Formula, Space group, System, Functional, Static dielectric constant κ
monoclinic HfAsO4F, C2/m, -, r2SCAN, 12
monoclinic BeSiAsP, Cc, -, r2SCAN, 10
tetragonal Mg5S2Te3, I-4m2, -, PBEsol, 8
monoclinic Tl2RbKO2, Cm, -2.4% isotropic strain within the (010) plane, r2SCAN, 10
orthorhombic ZnSiAsP, I2_12_12_1, -, r2SCAN, 12
Nb2Ir2InSb, I-42d, -, r2SCAN, 31
hexagonal Ru2HoBa3O9, P6_3/mmc, -, r2SCAN and HSE06, 24
monoclinic CoV2O10P2, P2_1/c, -, r2SCAN+U and HSE06, 9